Computed values

Ni2OsTe6 (nickel osmium telluride) in P-31m by LDA => mass density 8.92 g/cm^3, ΔE vs. competing phases 85 meV per atom, DOS at EF 0.62 per eV per atom
Sr4SnSi2GeO12 in P1 by r2SCAN => mass density 4.362 g/cm^3, mean NN distance 1.863 Å, lattice parameter along the a axis 4.276 Å, lattice parameter b 5.571 Å, c-axis lattice parameter 12.62 Å, average bond length from Ge to its 4 closest atoms 1.763 Å
SnHg2TeSSe in P21 by PBEsol (remark: doubtful) => mass density 6.965 g/cm^3
InAl4N2Sb3 in R3m by PBEsol => mass density 4.708 g/cm^3, mean NN distance 2.233 Å, lattice parameter along the a axis 3.889 Å, c-axis lattice parameter 49.77 Å, average nearest-neighbor distance at the 4-coordinate Sb site 2.610 Å
vanadium(V) oxide (V2O5) in Fdd2 by r2SCAN (remark: elastically unstable) => mass density 2.16 g/cm^3 [measured: V2O5 (shcherbinaite, Pmmn): density 3.36 g/cm³ (synthetic)]
CrNbRuSe6 (chromium niobium ruthenium selenide) in P1 by r2SCAN+rVV10 => mass density 6.33 g/cm^3, ΔE vs. competing phases 48 meV per atom, cohesion energy 4.43 eV/atom, DOS at EF 0.10 per eV per atom
Ni3RuSi2 (nickel ruthenium silicide) in Pmc21 by r2SCAN => mass density 8.07 g/cm^3, ΔE vs. competing phases -10 meV per atom, cohesion energy 5.45 eV/atom, DOS at EF 0.35 per eV per atom
Na3Ca2SbS6 in C2/m by r2SCAN => mass density 2.86 g/cm^3, ΔE vs. competing phases 18 meV per atom, cohesion energy 3.73 eV/atom
W-V compound WV in Fd-3m by r2SCAN => mass density 13.38 g/cm^3, mean NN distance 2.665 Å, lattice parameter along the a axis 6.155 Å, average nearest-neighbor distance at the 8-coordinate V site 2.665 Å
Mg2Ta7V2Be32C26 in R3m by r2SCAN => mass density 5.95 g/cm^3, ΔE vs. competing phases 25 meV per atom, cohesion energy 5.97 eV/atom, DOS at EF 0.08 per eV per atom
TlGaF6 (thallium gallium fluoride) in R-3 by r2SCAN+rVV10 => mass density 6.29 g/cm^3, ΔE vs. competing phases 26 meV per atom, cohesion energy 3.82 eV/atom
Si4CN4 in P21 by r2SCAN => mass density 3.14 g/cm^3, cohesion energy 6.05 eV/atom